Task: estimate the DFT-r2SCAN result for Co7Ir (Fm-3m).
Answer: net magnetic moment 1.8 μB/atom